Calculated properties

Na2BrI (space group Imma) was studied in DFT (r2SCAN), where its cell volume V equals 955.5 Å³ and its number of formula units Z equals 8.
NaSrRhF6 (space group P312) was studied in PET-MAD-S 1.6 (machine-learned potential), where its unit cell volume (9 atoms) equals 135.8 Å³ and its volume per atom equals 15.09 Å³.
Within DFT (r2SCAN), Zr2TiGeO8 (space group Imm2) is found to have a cell volume V of 273.3 Å³ and a number of atoms in the cell of 24.
Within DFT-PBEsol, MgMoN2 (space group P63/mmc) is found to have a cell volume of 76.44 Å³ and a number of atoms in the cell of 8.
Within MACE-MPA-0 (machine-learned potential), Nb4Co4Si3Ge (space group P-43m) is found to have a volume of the conventional unit cell (12 atoms) of 184.7 Å³.
Within optPBE-vdW, InYSTe (space group R3m) is found to have a volume of the unit cell (hexagonal axes) of 373.4 Å³ and a number of atoms in the cell of 12.
Within PET-OMat-S (machine-learned potential), ε-Fe2N-type W2C is found to have a cell volume of 114.1 Å³, a number of atoms in the cell of 9 and a volume per atom of 12.67 Å³.
Within DFT-PBEsol, Pb2Ge2SeTe3 (space group Pmmm) is found to have a unit-cell volume of 229.3 Å³ and a number of formula units Z of 1.
Cu2ZnY3 (space group P4/mmm) was studied in DFT-PBEsol, where its conventional cell volume (Z = 1) equals 123.8 Å³ and its volume per atom equals 20.63 Å³.
CuO (space group P42/mnm) was studied in DFT (r2SCAN), where its cell volume V (8 atoms) equals 93.70 Å³.
Within SevenNet-l3i5 (machine-learned potential), Li2ZrY (space group Fm-3m) is found to have a conventional cell volume of 358.7 Å³ and a number of formula units Z of 4.
Sr2Y2Cu13 (space group R-3m) was studied in DFT-PBE, where its unit cell volume (hexagonal axes, 51 atoms) equals 1029 Å³.